Calculated properties

ZnTi2N2 [P4mm] / PET-OMAD-S (machine-learned potential) / cell volume V: 72.54 Å³ / number of atoms in the cell: 5 / volume per atom: 14.51 Å³
potassium silver trifluoride [Pm-3m] / DFT (PBEsol) / cell volume V: 79.72 Å³ / number of formula units Z: 1